{"formula": "potassium chromium platinum fluoride K₄CrPtF₁₂", "sg": "R3̄m", "xc": "PET-OMat-S (machine-learned potential)", "unit-cell volume (hexagonal axes, 54 atoms) [Å³]": 903.4, "volume per atom [Å³]": 16.73}
{"formula": "intermetallic ScNi₄Au", "sg": "F4̄3m", "xc": "SOGGA", "unit cell volume (24 atoms) [Å³]": 301.2}
{"formula": "Ba2PbTiO6", "sg": "Fm-3m", "xc": "MACE-MPA-0 (machine-learned potential)", "unit cell volume (40 atoms) [Å³]": 585.1}
{"formula": "barium palladium silicide BaPdSi₃", "sg": "I4mm", "xc": "GGA-PBEsol", "unit cell volume [Å³]": 192.6, "number of formula units Z": 2}